{"formula": "KNaTe", "sg": "P-62m", "xc": "r2SCAN", "hole mass (harmonic mean over directions) [m_e]": 0.760}
{"formula": "NiPdPt", "sg": "Cmcm", "xc": "r2SCAN", "quadrupole coupling size (Pd) [MHz]": 28.2, "highest NQR line (Pd) [MHz]": 8.45}
{"formula": "W4Cr5", "sg": "I4/mmm", "xc": "r2SCAN", "resistivity times mean free path along worst axis [×10⁻¹⁶ Ω m²]": 24.2}
{"formula": "hexagonal Al₉Ru₂Sr", "sg": "P6/mmm, hexagonal", "xc": "r2SCAN", "unscreened plasma energy of free electrons [eV]": 3.77, "least unscreened plasma energy over polarisations [eV]": 3.36, "lowest plasmon [eV]": 15.43, "sunlight absorbed by an opaque piece [%]": 48, "daylight through a 10 nm film [%]": 19, "width of hyperbolic range [eV]": 0.00}
{"formula": "orthorhombic PtScP", "sg": "Pnma, orthorhombic", "case": "valence-band holes", "xc": "HSE06 + spin-orbit coupling", "highest power factor over relaxation time (300 K) [×10¹⁰ W/(m K² s)]": 1.6, "highest power factor over relaxation time (600 K) [×10¹⁰ W/(m K² s)]": 5.1, "highest power factor over relaxation time (900 K) [×10¹⁰ W/(m K² s)]": 9.9}
{"formula": "rhombohedral ThHTeBr", "sg": "R3m, rhombohedral", "xc": "r2SCAN+rVV10", "energy of formation [eV/atom]": -1.4}
{"formula": "cubic CdB₆O₁₀", "sg": "P2₁3, cubic", "xc": "r2SCAN", "volume [Å³/atom]": 11}
{"formula": "monoclinic Pd₃La₂Ge₂", "sg": "C2/m, monoclinic", "xc": "r2SCAN", "interband ε2 (0.5 eV)": 29, "interband ε2 (0.75 eV)": 29, "interband ε2 (1 eV)": 29, "interband ε2 (1.25 eV)": 25, "interband ε2 (1.5 eV)": 23, "interband ε2 (2 eV)": 18}
{"formula": "monoclinic Zn₄Se₂STe", "sg": "Pm, monoclinic", "xc": "r2SCAN", "mean electron mass [m_e]": 0.15}
{"formula": "tetragonal AlIn₂AsSb₂", "sg": "I4̄m2, tetragonal", "case": "+3% biaxial strain in the (001) plane", "xc": "PBEsol", "lowest optical phonon at the zone centre (negative if imaginary) [cm⁻¹]": 45.02, "mean lattice thermal conductivity at 300 K [W/(m K)]": 11.42, "lattice thermal conductivity across the c axis at 300 K [W/(m K)]": 12.83, "mean lattice thermal conductivity at 300 K with a single isotope of each element [W/(m K)]": 11.48}
{"formula": "rhombohedral Rb₃TeO₃F₃", "sg": "R3, rhombohedral", "xc": "r2SCAN", "energy above hull [meV/atom]": 0.0, "cohesive energy [eV/atom]": 3.70, "density [g/cm³]": 4.26, "formation energy with spin-orbit coupling [eV/atom]": -2.127}
{"formula": "tetragonal Ga₄GeSb₂Te", "sg": "I4̄2m, tetragonal", "case": "valence-band holes", "xc": "r2SCAN + spin-orbit coupling", "remark": "The undoped crystal's own electrons and holes change the coefficient by 10 μV/K or more up to 10¹⁸ per cm³ at 600 K and up to 10¹⁹ at 900 K, and the second set's often at heavier doping and lower temperature too. Those values, of which some even have their sign reversed, hang on the gap, and on giving electrons and holes the same relaxation time. r2SCAN usually makes a gap too narrow. HSE06 gives these bands a gap of 0.74 eV", "highest power factor over relaxation time (with a coefficient of at least 100 microvolt per K, 300 K) [×10¹⁰ W/(m K² s)]": 4.4, "highest power factor over relaxation time (with a coefficient of at least 100 microvolt per K, 600 K) [×10¹⁰ W/(m K² s)]": 16, "highest power factor over relaxation time (with a coefficient of at least 100 microvolt per K, 900 K) [×10¹⁰ W/(m K² s)]": 38}